First-principles data

According to PBE, Ge3Si in P-4m2 has a unit cell volume of 91.92 Å³ and a number of formula units Z of 1.
At the PET-MAD-S 1.6 (machine-learned potential) level, monoclinic GaVSe4 in C2 shows a unit cell volume (12 atoms) of 322.8 Å³.
At the r2SCAN level, Sr2CuO2I in R-3m shows a unit cell volume (hexagonal axes) of 433.0 Å³ and a number of atoms in the cell of 18.
At the GFN1-xTB (tight binding) level, trigonal SnSi7C4Ge4 in P3m1 shows a unit cell volume (16 atoms) of 271.2 Å³.
At the PBE+D3(BJ) level, Re2SSe2Te in P3m1 shows a unit cell volume (6 atoms) of 118.2 Å³.
At the PBE+D4 level, In2SeS in P-6m2 shows a unit cell volume of 220.7 Å³, a number of formula units Z of 2 and a volume per atom of 27.59 Å³.
At the r2SCAN level, rhombohedral YCuOS in R-3m shows a unit cell volume (hexagonal axes) of 369.1 Å³ and a number of formula units Z of 6.
At the r2SCAN level, Ca2Ni2GeSi in P4mm shows a unit cell volume (6 atoms) of 112.3 Å³ and a volume per atom of 18.71 Å³.
According to PET-OMat-S (machine-learned potential), face-centered cubic Li has a unit cell volume (4 atoms) of 80.34 Å³.
According to PBE, rhombohedral ScGaO3 in R3c has a unit cell volume (hexagonal axes) of 330.6 Å³ and a number of atoms in the cell of 30.
At the MACE-MPA-0 (machine-learned potential) level, tetragonal EuOBr in P4/nmm shows a unit cell volume of 139.2 Å³, a number of atoms in the cell of 6 and a volume per atom of 23.19 Å³.
At the r2SCAN level, tetragonal AuInTe2 in P-4m2 shows a unit cell volume (Z = 1) of 133.4 Å³ and a volume per atom of 33.34 Å³.
According to r2SCAN, tetragonal SrNi4Sn2 in I4/mcm has a unit cell volume of 474.3 Å³, a number of atoms in the cell of 28 and a volume per atom of 16.94 Å³.
At the r2SCAN level, orthorhombic LaTaO4 in Cmmm shows a unit cell volume of 177.5 Å³ and a number of formula units Z of 2.
According to PBE, rhombohedral Cr3FeSi4 in R3 has a unit cell volume (hexagonal axes) of 285.5 Å³ and a number of atoms in the cell of 24.
At the r2SCAN level, triclinic Pb2HfZrO6 in P1 shows a unit cell volume of 144.6 Å³ and a number of atoms in the cell of 10.